r²SCAN shifted to the HSE06 gap run on Tl₂SeCl₂F₄ in I4/mmm, #139 finished: static index of refraction (electronic only) = 2.03, high-frequency dielectric constant ε_∞ = 4.13, refractive index n (λ = 589 nm) = 2.13, birefringence in the long-wavelength limit = 0.328, birefringence value (Δn) at λ = 589 nm = 0.469, Abbe's number = 12
r²SCAN+U shifted to the HSE06 gap run on LiWMoO3(PO4)2 in Cm finished: static index of refraction (electronic only) = 2.00, high-frequency dielectric constant ε_∞ = 4.02, refractive index n (λ = 589 nm) = 2.12, birefringence in the long-wavelength limit = 0.184, birefringence value (Δn) at λ = 589 nm = 0.290, optical absorption edge at 1 μm⁻¹ (direct transitions only) = 2.70 eV
r²SCAN shifted to the HSE06 gap run on Al₂CS in P4̄m2, #115 finished: static index of refraction (electronic only) = 2.45, high-frequency dielectric constant ε_∞ = 6.01, refractive index n (λ = 589 nm) = 2.57, birefringence in the long-wavelength limit = 0.051, birefringence value (Δn) at λ = 589 nm = 0.044, optical absorption edge at 1 μm⁻¹ (direct transitions only) = 2.81 eV
r²SCAN+rVV10 shifted to the HSE06 gap run on C₁₄H₃₄N₁₂O₁₂S₄ in P1̄, #2 finished: static index of refraction (electronic only) = 1.66, high-frequency dielectric constant ε_∞ = 2.77, refractive index n (λ = 589 nm) = 1.69, birefringence in the long-wavelength limit = 0.218, birefringence value (Δn) at λ = 589 nm = 0.239, Abbe's number = 37
r²SCAN shifted to the HSE06 gap run on Cs4PdGe2O7 in P-1 finished: static index of refraction (electronic only) = 1.71, high-frequency dielectric constant ε_∞ = 2.92, refractive index n (λ = 589 nm) = 1.73, birefringence in the long-wavelength limit = 0.097, birefringence value (Δn) at λ = 589 nm = 0.110, Abbe's number = 38
r²SCAN+rVV10 shifted to the HSE06 gap run on Tl₃Er₂YS₆ in C2/m, #12 finished: static index of refraction (electronic only) = 2.59, high-frequency dielectric constant ε_∞ = 6.69, refractive index n (λ = 589 nm) = 2.77, birefringence in the long-wavelength limit = 0.090, birefringence value (Δn) at λ = 589 nm = 0.113, optical absorption edge at 1 μm⁻¹ (direct transitions only) = 3.28 eV
r²SCAN+rVV10 shifted to the HSE06 gap run on Ba₃Br₅Cl in C2/c, #15 finished: static index of refraction (electronic only) = 1.77, high-frequency dielectric constant ε_∞ = 3.15, refractive index n (λ = 589 nm) = 1.80, birefringence in the long-wavelength limit = 0.000, birefringence value (Δn) at λ = 589 nm = 0.000, Abbe's number = 37
r²SCAN shifted to the HSE06 gap with spin–orbit coupling run on LaPoI in Pmmn finished: static index of refraction (electronic only) = 2.57, high-frequency dielectric constant ε_∞ = 6.62, refractive index n (λ = 589 nm) = 3.47, birefringence in the long-wavelength limit = 0.349, birefringence value (Δn) at λ = 589 nm = 1.361, optical absorption edge at 1 μm⁻¹ (direct transitions only) = 2.00 eV
r²SCAN+rVV10 shifted to the HSE06 gap run on Cs₂LiYAt₆ in Fm3̄m, #225 finished: static index of refraction (electronic only) = 2.08, high-frequency dielectric constant ε_∞ = 4.31, refractive index n (λ = 589 nm) = 2.18, Abbe's number = 14, optical absorption edge at 1 μm⁻¹ (direct transitions only) = 3.65 eV, computed absorption threshold measured from the band-gap energy = 0.15 eV
r²SCAN+rVV10 shifted to the HSE06 gap run on As₂Te₂S in P1̄, #2 finished: static index of refraction (electronic only) = 3.43, high-frequency dielectric constant ε_∞ = 11.7, refractive index n (λ = 589 nm) = 4.12, birefringence in the long-wavelength limit = 0.433, birefringence value (Δn) at λ = 589 nm = 0.882, optical absorption edge at 1 μm⁻¹ (direct transitions only) = 1.02 eV
r²SCAN+U+rVV10 shifted to the HSE06 gap run on Al₂TiI₆Br₂ in C2/m, #12 finished: static index of refraction (electronic only) = 1.97, high-frequency dielectric constant ε_∞ = 3.86, refractive index n (λ = 589 nm) = 2.03, birefringence in the long-wavelength limit = 0.065, birefringence value (Δn) at λ = 589 nm = 0.073, Abbe's number = 22
r²SCAN+rVV10 shifted to the HSE06 gap run on C₁₂H₁₁BrN₂O₂ in P1̄, #2 finished: static index of refraction (electronic only) = 1.83, high-frequency dielectric constant ε_∞ = 3.34, refractive index n (λ = 589 nm) = 1.91, birefringence in the long-wavelength limit = 0.595, birefringence value (Δn) at λ = 589 nm = 0.750, optical absorption edge at 1 μm⁻¹ (direct transitions only) = 3.41 eV
r²SCAN+U shifted to the HSE06 gap run on CaCrP₂O₇ in P2₁/c, #14 finished: static index of refraction (electronic only) = 1.65, high-frequency dielectric constant ε_∞ = 2.72, refractive index n (λ = 589 nm) = 1.66, birefringence in the long-wavelength limit = 0.019, birefringence value (Δn) at λ = 589 nm = 0.020, Abbe's number = 71
r²SCAN+rVV10 shifted to the HSE06 gap run on lithium tellurite in C2/c, #15 finished: static index of refraction (electronic only) = 1.83, high-frequency dielectric constant ε_∞ = 3.36, refractive index n (λ = 589 nm) = 1.87, birefringence in the long-wavelength limit = 0.144, birefringence value (Δn) at λ = 589 nm = 0.158, Abbe's number = 28
r²SCAN+rVV10 shifted to the HSE06 gap run on Ba₂AlSbS₅ in Pnma, #62 finished: static index of refraction (electronic only) = 2.33, high-frequency dielectric constant ε_∞ = 5.43, refractive index n (λ = 589 nm) = 2.46, birefringence in the long-wavelength limit = 0.072, birefringence value (Δn) at λ = 589 nm = 0.099, Abbe's number = 14
r²SCAN shifted to the HSE06 gap run on K₃Sc₂RhO₆ in C2/m, #12 finished: static index of refraction (electronic only) = 1.98, high-frequency dielectric constant ε_∞ = 3.91, refractive index n (λ = 589 nm) = 2.02, birefringence in the long-wavelength limit = 0.131, birefringence value (Δn) at λ = 589 nm = 0.149, Abbe's number = 29